First-principles data

Crystal	Symmetry	Functional	Remark	Total spin moment per formula unit [μB]
HfV2BaO6	#123	DFT-r2SCAN	another spin order may be lower	4.00
NiPt2Co2Fe5	#123	DFT-PBEsol	another spin order may be lower	18.2
KNdCdTe3	Cmcm	HSE06+D3	4f moments left out	0.00
AgF2	Immm	r2SCAN+rVV10	-	0.00
NiCo3Y6	#8	DFT-r2SCAN	-	0.00
PdCo	#221	r2SCAN+rVV10	other calculations of this phase find no net moment	2.40
VTi3O8	#12	AM05	another spin order may be lower	1.00
Ni5CoMn2	#47	revPBE	another spin order may be lower	9.67
Pt5Fe	#65	r2SCAN+rVV10	-	5.12
Al4Ga2Fe6Gd	#71	PBE+U	another spin order may be lower	3.22
CuS2 (copper disulfide)	#113	r2SCAN+rVV10	-	0.00
La2Mn2O3Se2	I4/mmm	PBEsol+SOC	-	0.00
AlFeLa2O6	#123	rSCAN	another spin order may be lower	4.67
Tl3Sc5	#193	DFT-PBEsol	-	0.00
CsRbPa2S6	P4/mmm	r2SCAN+rVV10	-	0.00
Co6HfGe6	#191	DFT-PBE	-	0.00
BiSb31O48	#1	r2SCANh	-	0.00
FeYAsO6	#149	r2SCAN+U+rVV10	-	0.00
W2Fe4O9	#5	r2SCAN+U	the magnetic order is undecided	0.00
CsLiMoO4	I-4	r2SCAN+rVV10	-	0.00
NiHgCs2Cl6	#139	r2SCAN+rVV10	-	0.00
Li2VO2F	Cmcm	r2SCAN+U	-	0.00
Co3Cu3O8	#20	DFT-r2SCAN	-	0.01
MoTiCrN3	#156	RPBE	another spin order may be lower	2.18